First-principles data

When Sr3Mn2O6 (#139) is calculated with r2SCAN+U, the Mn–O nearest-neighbor distance is 1.92 angstrom and the Sr–O nearest-neighbor distance is 2.46 angstrom.
When ordered Ba0.5Sr0.5PdIn2 (#38) is calculated with r²SCAN, the Pd–In nearest-neighbor distance is 2.76 angstrom, the Ba–Pd nearest-neighbor distance is 3.12 angstrom and the Sr–Pd nearest-neighbor distance is 3.12 angstrom.
When Cu2AgZn3 (#123) is calculated with r²SCAN, the Cu–Zn nearest-neighbor distance is 2.53 angstrom and the Ag–Zn nearest-neighbor distance is 2.75 angstrom.
When LaMg2SnGe (#107) is calculated with r²SCAN, the Sn–Ge nearest-neighbor distance is 2.72 angstrom, the Mg–Ge nearest-neighbor distance is 2.74 angstrom and the La–Ge nearest-neighbor distance is 3.45 angstrom.
We ran r²SCAN on Ba2In2O5 (#121) and found that its In–O nearest-neighbor distance is 2.05 angstrom and its Ba–O nearest-neighbor distance is 2.67 angstrom.
We ran r²SCAN on K3Tl3CdF8 (#166) and found that its Cd–F nearest-neighbor distance is 2.25 angstrom, its K–F nearest-neighbor distance is 2.63 angstrom and its Tl–F nearest-neighbor distance is 2.76 angstrom.
We ran r²SCAN on YAu2InGa (#129) and found that its Au–Ga nearest-neighbor distance is 2.44 angstrom, its Au–In nearest-neighbor distance is 2.80 angstrom and its Y–Ga nearest-neighbor distance is 3.28 angstrom.
We ran r²SCAN on Zr3NbC4 (#166) and found that its Nb–C nearest-neighbor distance is 2.28 angstrom and its Zr–C nearest-neighbor distance is 2.33 angstrom.
We ran r²SCAN on CaZn2 (P6/mmm) and found that its nearest-neighbour Zn–Zn distance is 2.56 angstrom and its Ca–Zn nearest-neighbor distance is 3.18 angstrom.
We ran r²SCAN on Sr2N2I (#15) and found that its nearest-neighbour N–N distance is 1.32 angstrom, its Sr–N nearest-neighbor distance is 2.40 angstrom and its Sr–I nearest-neighbor distance is 3.41 angstrom.
When Pt6SnBi (#123) is calculated with r²SCAN, the nearest-neighbour Pt–Pt distance is 2.82 angstrom, the Pt–Sn nearest-neighbor distance is 2.82 angstrom and the Pt–Bi nearest-neighbor distance is 2.90 angstrom.
When Cs2PO4 (#11) is calculated with r2SCAN+rVV10, the P–O nearest-neighbor distance is 1.52 angstrom and the Cs–O nearest-neighbor distance is 2.94 angstrom.